| Formula | Space group | Functional | Remark | Result |
|---|---|---|---|---|
| orthorhombic Sc3OsC3 | #63 | r²SCAN | - | bare intraband plasma frequency ħω_p 2.68 eV; minimum unscreened ħω_p over polarizations 1.98 eV; energy of the lowest plasmon mode 11.81 eV; αs (opaque sample) 55 %; VLT (10 nm film) 38 %; energy width ΔE of the hyperbolic window 0.00 eV |
| orthorhombic HfTaMn2 | #65 | r²SCAN | - | D(E) averaged from about 0.4 eV below to about 0.4 eV above EF 0.725 states/eV per atom; spin polarization near the Fermi level -44.51 %; largest local magnetic moment (spin contribution) 0.493 Bohr magnetons |
| TiLi2 | P6/mmm | HSE06 | - | volume 17 Å^3/atom |
| monoclinic Ca2Cu2Ga | #15 | r²SCAN | - | bulk resistivity times mean free path along the axis where the product is largest 24.8 ×10⁻¹⁶ Ω m² |
| Ni(111)/ZnTiO3(10−14) | - | r²SCAN+rVV10 | - | interface distance d_int 1.33 Å |
| BaPt3Si | P4/nmm | r²SCAN+rVV10 | - | D(E) averaged from about 0.2 eV below to about 0.2 eV above EF 0.218 states/eV per atom |
| lanthanum-titanium metallic glass (50 at.% La and 50 at.% Ti) | - | r²SCAN | a learned potential made the glass; the alloy has partly unmixed; not converged | absolute Seebeck coefficient at 300 K 1.2 uV/K |
| cubic Ba2LaBiO6 | #225 | r²SCAN | - | electron DOS mass mde 0.94 m_0; 300 K effective density of conduction-band states NC 2.3e+19 per cm³; energy separation between the two lowest conduction bands 3.08 eV; mh* 1.1 m_0; hole density-of-states effective mass 10 m_0; hole effective density of states (Nv) at 300 K 8.2e+20 per cm³ |